First-principles data

| crystal | space group | functional | net moment [μB/formula unit] |
|---|---|---|---|
| AlB2-type VB2 | - | PBEsol | 0.00 |
| LuVCo4 | F-43m | LDA | 0.00 |